Computed values

With r2SCAN, we obtain for Cu3Ti2Ta2O12 (space group C2/m) a cohesive energy with spin-orbit coupling of 6.10 eV/atom.
With r²SCAN+rVV10, we obtain for (H3O)2HfF6 (space group C2/c) a cohesive energy with spin-orbit coupling of 4.39 eV/atom.
With r²SCAN+rVV10, we obtain for Ta2FeS6 (space group Cm, No. 8) a cohesive energy with spin-orbit coupling of 5.28 eV/atom.
With r2SCAN, we obtain for PtMgF6 (space group R-3, No. 148) a cohesive energy with spin-orbit coupling of 3.96 eV/atom.